| compound | space group | functional | volume of the conventional unit cell (Z = 2) [Å³] |
|---|---|---|---|
| VPt2S6 | C2/m | LDA | 301.2 |